monoclinic Ag2Cr2GeS6 (C2/m, monoclinic)
functional: r²SCAN
vibrational entropy (50 K): 50 J/(mol K)
vibrational entropy (100 K): 113 J/(mol K)
vibrational entropy (200 K): 235 J/(mol K)
vibrational entropy (298 K): 328 J/(mol K)
vibrational entropy (600 K): 508 J/(mol K)
vibrational entropy (1000 K): 646 J/(mol K)

trigonal Ba3MnSb2O6 (P-3m1, trigonal)
functional: r2SCAN+U
vibrational entropy (50 K): 38 J/(mol K)
vibrational entropy (100 K): 120 J/(mol K)
vibrational entropy (200 K): 259 J/(mol K)
vibrational entropy (298 K): 360 J/(mol K)
vibrational entropy (600 K): 556 J/(mol K)
vibrational entropy (1000 K): 704 J/(mol K)